Computed values

Te3As4 (R-3m), +1.2% biaxial strain parallel to (0001) | r2SCAN+D3(BJ) | cell parameter a 4.034 Å | length of lattice vector c 38.35 Å | mass per unit volume 6.291 g cm⁻³ | average nearest-neighbour interatomic distance 2.786 Å | minimum first-shell coordination distance d_min of As 2.622 Å | largest As–ligand distance in the first coordination shell 2.977 Å